DFT-PBEsol gives Ag substituting for Au in AuCu2 (P63/mmc) (25% Ag) a density of states within about 0.4 eV of the Fermi level of 0.320 states/eV per atom.